First-principles data

## Zn<sub>4</sub>Mg<sub>3</sub>Y (P4/mmm)
r2SCAN results
volume of the unit cell: 149.2 Å³
number of formula units Z: 1

## CrBa<sub>3</sub>O<sub>5</sub> (I4/mcm)
r2SCAN results
cell volume (Z = 4): 621.7 Å³
volume per atom: 17.27 Å³

## zinc-blende gallium mononitride
r2SCAN results
unit cell volume: 91.00 Å³
number of atoms in the cell: 8

## CaO (Cmcm)
rigid-ion Morse (force field) results
unit cell volume: 237.3 Å³
number of formula units Z: 8
volume per atom: 14.83 Å³

## ZrSc<sub>2</sub>O<sub>5</sub> (C2/c)
r2SCAN results
cell volume V: 1510 Å³
number of atoms in the cell: 128
volume per atom: 11.80 Å³

## Ti4Te5 (C2/m)
r2SCAN+rVV10 results
unit cell volume (Z = 12): 2674 Å³
volume per atom: 24.76 Å³

## Pb<sub>2</sub>Pd<sub>2</sub>Ba (I4/mmm)
r2SCAN results
conventional cell volume: 271.7 Å³
number of formula units Z: 2
volume per atom: 27.17 Å³

## SrVNO2 (Ima2)
mBEEF results
volume of the unit cell: 245.8 Å³
number of formula units Z: 4

## GaRh<sub>2</sub>CaSi (I4mm)
r2SCAN+rVV10 results
volume of the unit cell: 171.9 Å³
number of atoms in the cell: 10

## MnCr<sub>2</sub>O<sub>4</sub> (manganese(II) chromite) (C2/m)
PBEsol results
unit cell volume: 144.7 Å³
number of atoms in the cell: 14

## Bi<sub>2</sub>Ba<sub>4</sub>O (I4mm)
r2SCAN results
unit cell volume (Z = 2): 530.0 Å³

## AgBa<sub>4</sub>AsSe<sub>2</sub> (P4/mmm)
r2SCAN+rVV10 results
unit cell volume: 294.7 Å³
number of formula units Z: 1

## Bi2CdO6 (Pnnm)
r2SCAN results
volume of the conventional unit cell (18 atoms): 249.8 Å³
volume per atom: 13.88 Å³

## Bi<sub>2</sub>Mg<sub>6</sub>N (Fm-3m)
HSEsol+SOC results
volume of the conventional unit cell: 724.6 Å³
number of formula units Z: 4

## Hg<sub>2</sub>Be<sub>2</sub>STe<sub>3</sub> (Pmm2)
vdW-DF2 results
volume of the unit cell (8 atoms): 232.0 Å³
volume per atom: 29.00 Å³

## Pb<sub>2</sub>TlKBr<sub>6</sub> (R3)
B3PW91 results
unit cell volume (hexagonal axes, 30 atoms): 1192 Å³